DFT results

A 2D sheet of Mo2S3Se (Pmc2_1) (N = 3 layers) was studied in PET-OMat-S+D3(BJ) (machine-learned potential), where its cleavage energy equals 0.5 J m-2.
N on Se's site in Al4SnSe7 (Pc) (site 2a at 0.21 0.24 0.93) was studied in DFT-HSE06 (remark: further charges may be stable), where its acceptor ionization energy (0/1-) equals 0.47 eV and its charge-state transition level (0/1-) under the CBM equals 2.74 eV.
SrPdAuAl2 (P4/nmm) was studied in DFT-r2SCAN, where its product of resistivity and electron mean free path along the least favourable axis equals 25.1 ×10⁻¹⁶ Ω m².
Na2MgHfS4 (P2/m) was studied in DFT-r2SCAN, where its conduction-band effective mass equals 0.61 mₑ.
Within DFT-r2SCAN, Ni5SiB (P4/mmm) is found to have a mean atoms-in-molecules (AIM) charge on Ni of -0.04 e, a mean atoms-in-molecules (AIM) charge on Si of 0.50 e and a mean atoms-in-molecules (AIM) charge on B of -0.28 e.
KNaPrTaO5 (P4/nmm) was studied in DFT-r2SCAN (remark: without LO-TO splitting), where its ω_max(Γ) equals 824 cm^-1.
Within DFT-r2SCAN, Na4RuH6 (R-3c) (temperature: 300 K) is found to have a median group velocity of heat-carrying phonons of 2.6 km s⁻¹.
Pb3GeO5 (P2_1) was studied in DFT-HSE06, where its calculated minimum direct band gap equals 3.41 eV and its calculated band gap with SOC equals 3.14 eV.
Within DFT-r2SCAN, Zn4Ga4Al (I4/mmm) is found to have an electric field gradient Vzz at Zn of -0.67 ×10²¹ V/m², a quadrupole asymmetry parameter for zinc of 0.47, an absolute value of the nuclear quadrupole coupling constant of zinc of 1.99 MHz, a highest Zn NQR frequency of 0.573 MHz, an electric field gradient Vzz at Ga of 1.38 ×10²¹ V/m² and a quadrupole asymmetry parameter for gallium of 0.83.
Cu7Ag (Cmmm) was studied in DFT-r2SCAN, where its calculated bandgap energy equals 0.0 eV.
58.2SiO2–24.1B2O3–17.7Na2O glass (mol%) was studied in r2SCAN+rVV10 (remark: a learned potential made the glass), where its mean Born effective charge of boron equals 2.12 e, its mean Born effective charge of sodium equals 1.09 e, its mean Born effective charge of oxygen equals -1.56 e and its mean Born effective charge of silicon equals 3.13 e.
Rb2Au3Sn2 (P2_1/c) was studied in DFT-r2SCAN, where its volume per atom equals 34 Å³ per atom.
Within DFT-r2SCAN, Be2PdSe2S(101) surface (P-4m2) (remark: may be polar) is found to have a surface energy γ of 0.7 J m-2.
Lu4SnGe2O12 (Cm) was studied in DFT-HSE06, where its calculated bandgap energy equals 4.5 eV.
B-type Sm2O3 was studied in RPBE, where its heat of formation equals -3.2 eV/atom. In experiments on it, the formation enthalpy is -1822.6 kJ/mol (monoclinic, 298 K).
Within r2SCAN+rVV10, K2CdPuS4 (P2/m) is found to have a DOS effective mass md* of the conduction band of 3.7 mₑ, a NC (300 K) of 1.8e+20 cm⁻³, a gap to the next-higher conduction band in the same spin channel of 0.02 eV, an absolute energy difference between the majority- and minority-spin conduction band edges of 1.32 eV, an effective hole mass of 0.94 mₑ and a m*_DOS,h of 1.6 mₑ.
Interstitial Li in AuPS4 (P-1) (in the growth that favours it most) was studied in r2SCAN+rVV10 with HSE06 band edges (remark: further charges may be stable), where its E_form at the VBM (q = +1) equals -0.27 eV and its E_form at the VBM (q = -3) equals 7.06 eV.
Within DFT-PBEsol, the (10-13) surface of HfTiAl (P63/mmc) is found to have an E_vac − EF of 3.9 eV.
Na3Sr3Bi2Sb (P-62m) was studied in DFT-HSE06, where its calculated minimum direct band gap equals 1.14 eV, its calculated band gap with SOC equals 0.73 eV and its calculated direct gap Eg,dir with spin-orbit coupling included equals 0.73 eV.
Interstitial H (H_i) in Pb2SmAl3O8 (Pn-3m) (in the growth limit that most favours this defect) was studied in r2SCAN with HSE06 band edges (remark: further charges may be stable; The perfect crystal gains by a distortion that a defect or a carrier set off in another calculation, so it is probably unstable at 0 K, and these numbers are for the undistorted form), where its E_form at the VBM (q = +1) equals -1.38 eV and its E_form at the VBM (q = -1) equals 4.40 eV.
Within r2SCAN+rVV10 shifted to the HSE06 gap, Ca3PbCl8 (R-3m) is found to have an E_onset (direct absorption, α = 1/μm) of 5.52 eV, a calculated optical absorption onset relative to Eg of 0.35 eV, an E_onset (direct absorption, α = 10/μm) of 5.52 eV, an α at 589 nm (direct transitions only) of 0.00 per μm and a limiting efficiency of a 0.5-micrometre-thick solar cell based on the direct absorption spectrum of 0.0 %.
Within DFT-r2SCAN, the (001) surface of Ni3Al2Ge (P4/mmm) (no spin) is found to have an E_vac − EF of 4.8 eV.
Within PBE0, Ca on Ga's site next to a vacancy of Ga in beta-Ga2O3 (C2/m) (remark: Ca_Ga–v_Ga(-3) may not be converged; Ca_Ga–v_Ga(-4) may not be converged; Ca_Ga–v_Ga can rearrange into a lower defect) is found to have a charge-state transition level (3-/4-) referenced to the VBM of 2.94 eV.
Ga hopping between interstitial positions in GeO2 (P3_121) (α-quartz, q = +3) was studied in DFT-r2SCAN, where its energy barrier for migration along [0 0 1] equals 0.34 eV and its upper bound for the barrier height of long-range 3-D migration equals 1.28 eV.
O vacancy in PdTiO4 (I41md) (site 8b at 0 0.3 0.5) was studied in r2SCAN with HSE06 band edges (remark: further charges may be stable), where its ZPL position for hole capture by a center of charge 0 equals 1.41 eV, its lattice relaxation energy for hole capture by the 0 charge state equals 0.50 eV, its ⟨ħω⟩ (h⁺ capture, initial q = 0) equals 27 meV, its lower-bound estimate of the Huang–Rhys parameter S for hole trapping in charge state 0 equals 18.5, its classical NMP hole-capture barrier (initial charge state 0) equals 0.41 eV and its Eem (radiative h⁺ capture, initial charge 0) equals 0.91 eV.
Within r2SCAN+rVV10 with HSE06 band edges, the RbTbS2(10-14) [R-3m]/ZnAs2(010) [P2_1/c] interface (remark: 4f levels left out) is found to have a valence-band offset (RbTbS2 minus ZnAs2) of -0.03 eV and a conduction-band offset (RbTbS2 minus ZnAs2) of 2.22 eV.
Within DFT-r2SCAN, LaAu2InAl (P4/nmm) is found to have a distance between the nearest gold and aluminum atoms of 2.49 Å, a distance between the nearest gold and indium atoms of 2.84 Å and a distance between the nearest lanthanum and gold atoms of 3.39 Å.
Within r2SCAN with HSE06 band edges, an AuGa2/CdTe(110) Schottky contact (remark: this method failed a lab check: a barrier's change between two contacts on one III–V crystal; this method failed a lab check: a barrier's change between two nitrides or other such compounds on Si or Ge) is found to have a Schottky barrier height for electrons of 0.369 eV and a Schottky barrier height for holes of 0.874 eV.
Within DFT-HSE06, Na2ZrSe3 (C2/m) is found to have a high-frequency dielectric constant of 6.21, a refractive index n of 2.49, a linear birefringence of 0.389, a reflectance in the transparent region below the gap of 0.183 and an electronic polarizability αe of 21.8 Å³ per formula unit.
BaTa2O6 (Pbam) was studied in MACE-MPA-0 (machine-learned potential), where its volume per atom equals 14 Å³ per atom.
Na2CaP2O7 (P-1) was studied in DFT-r2SCAN, where its high-frequency dielectric constant equals 2.39, its ionic part of the relative permittivity equals 4.33, its refractive index n equals 1.55, its linear birefringence equals 0.022, its reflectance in the transparent region below the gap equals 0.046 and its electronic polarizability αe equals 11.9 Å³ per formula unit.
Within r2SCAN with HSE06 band edges, B vacancy in YB3O6 (Ibam) (site 4b at 0.5 0 0.25, in the growth that favours it most) (remark: further charges may be stable) is found to have an E_form at the VBM (q = -3) of 12.04 eV.